We ran GGA-PBEsol on cadmium at the gallium position (Cd_Ga) in chalcopyrite AgGaSe2 (I-42d) (1 in 10) and found that its substitution energy E_sub is 0.8 eV. When Ba2CaYTe4 (P2/m) is calculated with r²SCAN+rVV10, the σ_abs/V for a small spherical nanoparticle in water at λ = 400–700 nm is 2.2 μm²/μm³ and the σ_abs/V for a small spherical nanoparticle in water at λ = 700–1350 nm is 13 μm²/μm³. We ran r²SCAN+rVV10 with HSE06 band edges on zinc gallate (110) on top of gallium arsenide (110) and found that its valence band discontinuity ΔE_v (positive if higher in ZnGa2O4) is -3.28 eV and its conduction band discontinuity ΔE_c (positive if higher in ZnGa2O4) is -0.165 eV. When BeZn2 (I4/mmm) is calculated with PET-OMat-S (machine-learned potential), the single-crystal elastic constant C44 is 2.28 GPa and the polycrystalline Poisson's ratio ν (Hill average) is 0.423. When cubic Sc2O3 (Ia-3) (on the r2SCAN structure) is calculated with evGW0, the computed minimum direct band gap is 6.95 eV. Experiment gives it a band gap of 6.0 eV (approximate). We ran r²SCAN+rVV10 on lithium phosphate (100) grown on 4H silicon carbide (10-10) and found that its ideal work of separation (W_sep) is 1.13 J/m2, its shortest interatomic distance across the interface is 1.81 angstrom and its dipole-induced potential shift at the interface is -1.92 eV. When ordered Fe4CoSn0.5Ge0.5 (I4/mmm) is calculated with GGA-PBEsol, the N(E) within ~0.4 eV of E_F is 0.867 states/eV per atom, the spin polarization near E_F is -6.72 %, the shear modulus (VRH average) is 79.23 GPa, the Young's modulus E in the Hill approximation is 210.0 GPa, the single-crystal elastic constant C11 is 318.4 GPa and the single-crystal elastic constant C12 is 95.32 GPa. When Ba2Sn3O8 (C2/m) is calculated with r²SCAN, the E_f is -2.3 eV atom⁻¹. We ran r²SCAN on Pt3Cu2 (P-3m1) and found that its optical dielectric constant (real part, 633 nm) is -14 and its ε_2 at 633 nm is 18. We ran r²SCAN on YCuZnP2 (P3m1) (at 600 K) and found that its v_median of heat carriers along the axis of smallest κ is 2.1 km/s and its τ_median of heat carriers along the axis of smallest κ is 7.6 ps. We ran r²SCAN on VAgAu2 (P4/mmm) and found that its K_0 is 130 GPa. When TaMoNi14 (P4/mmm) is calculated with r²SCAN + spin-orbit coupling, the m_orb(Ta) for M ∥ c is -0.004 μB. We ran r²SCAN+rVV10 on thorium(IV) nitride (0001) grown on AgLaOS(001) and found that its shortest interatomic distance across the interface is 2.15 angstrom and its dipole-induced potential shift at the interface is 0.594 eV. We ran r²SCAN with HSE06 band edges on a crystalline NbRe gate electrode on amorphous zirconia, interfacial oxygen 2 nm⁻² (remark: a learned potential made the glass; doubtful) and found that its hole barrier height is 3.845 eV. We ran r²SCAN on ScRu6Ge6 (P6/mmm) and found that its average QTAIM atomic volume of Sc is 11.4 Å3, its average QTAIM atomic volume of Ru is 16.3 Å3 and its average QTAIM atomic volume of Ge is 15.3 Å3. We ran r²SCAN+U+rVV10 on Rb2CrI5 (Cm) and found that its Cr spin moment magnitude (with SOC) is 3.17 μB. We ran GGA-PBEsol on PdSnTe (F-43m) and found that its K_0 is 85 GPa. When Fm-3m CaSe(100) on Pn-3m Cu2O(110) is calculated with r²SCAN+rVV10, the shortest interatomic distance across the interface is 2.26 angstrom. When LiBeSc5V2N8 (P3m1) is calculated with r²SCAN, the K_0 is 216 GPa. When chalcopyrite BeSnAs2 is calculated with r²SCAN, the NLO coefficient d_powder is 38.8 pm/V, the largest nonlinear optical coefficient d with fundamental and second harmonic polarised in the same direction is 53.0 pm/V and the Miller's rule coefficient Δ is 0.034 pm/V. We ran r²SCAN on Y3Mg3Pd2Ag (P-62m) and found that its computed bandgap energy is 0.0 eV. When PdPt5Se12 (C2/m) is calculated with r²SCAN+rVV10, the computed bandgap energy is 0.0 eV. When C14H12N2O6 (P2_1/c) is calculated with r²SCAN+rVV10, the electron band mass is 8.40 m0. When Pt3Ni2 (C2/m) is calculated with r²SCAN, the magnetic moment per atom is 0.6 Bohr magnetons per atom. When Tl6RuO6 (R-3) is calculated with r²SCAN, the magnetic moment on the ruthenium atom is 1.16 μB and the magnetic moment on the oxygen atom is 0.05 μB. We ran HSE06 + spin-orbit coupling on conduction electrons in Tl3SbS3 (R3m) and found that its Seebeck coefficient S at T = 900 K and doping concentration 1e+18 cm⁻³ is -640 μV/K, its Seebeck coefficient S at T = 900 K and doping concentration 1e+19 cm⁻³ is -442 μV/K, its Seebeck coefficient S at T = 900 K and doping concentration 1e+20 cm⁻³ is -252 μV/K and its Seebeck coefficient S at T = 900 K and doping concentration 1e+21 cm⁻³ is -96 μV/K. We ran GGA-PBEsol on wurtzite BeO (at 6 GPa) and found that its lowest optical-branch frequency at the BZ center (negative for an imaginary mode) is 324.2 cm⁻¹, its κ_l,avg (300 K) is 423.5 W/(m·K), its lattice thermal conductivity perpendicular to the c axis at 300 K is 423.7 W/(m·K), its κ_L,c(300 K) is 423.1 W/(m·K) and its isotopically pure lattice thermal conductivity κ_pure at 300 K, averaged over x, y and z is 432.3 W/(m·K). Experimentally, BeO (P63mc) at ambient pressure has a thermal conductivity of 2.5 W/(cm K) (approximate) and a thermal conductivity of 220 W/(m K). Experimentally, BeO (bromellite, P63mc) at ambient pressure has a thermal conductivity of 370 W/(m K) (in the basal plane). When Hf2Zr2NbS10 (P3m1) (+1% biaxial strain in the (0001) plane) is calculated with HSE06+D3(BJ), the N(E) within ~0.4 eV of E_F is 0.129 states/eV per atom. We ran r²SCAN+rVV10 on PdSnI4 (C2/c) and found that its energy above the hull (EAH) is 28 meV atom⁻¹, its cohesive energy is 2.66 eV atom⁻¹, its mass density is 5.64 g/cm³ and its ΔH_f (incl. SOC) is -0.354 eV atom⁻¹. We ran r²SCAN with HSE06 band edges on cobalt at the antimony position (Co_Sb) in Sb2(SO4)3 (P2_1/c) (site 4e at 0.35 0.06 0.78) (remark: further charges may be stable) and found that its no. of unpaired electrons for defect charge +1 is 5, its no. of unpaired electrons for defect charge 0 is 4 and its no. of unpaired electrons for defect charge -1 is 3. When ScGe2SbSe5 (Cm) is calculated with r²SCAN, the electron band mass is 0.18 m0. When La3Ir3Ga (Cmcm) is calculated with r²SCAN, the Ga 4s PDOS per atom integrated over occupied states is 1.2, the occupied Ga 4s band centre relative to E_F is -7.06 eV, the Ga 4p PDOS per atom integrated over occupied states is 2.0 and the occupied Ga 4p band centre relative to E_F is -3.27 eV.